Task: estimate the DFT (r2SCAN) result for KNb6S8 (P-3).
Answer: unit cell volume 276.8 Å³, number of formula units Z 1 and volume per atom 18.45 Å³

Q: What does DFT-PBEsol give for BiSb3O6 (Pc)?
A: The volume of the unit cell (Z = 2) is 335.0 Å³.

Task: estimate the DFT-PBE result for TiTaC$_{2}$ (R$\bar{3}$m, #166).
Answer: cell volume (hexagonal axes) 128.1 Å³ and number of formula units Z 3

Q: What does DFT (r2SCAN) give for stibnite (diantimony trisulfide) (Pnma, #62)?
A: The unit cell volume (20 atoms) is 519.2 Å³.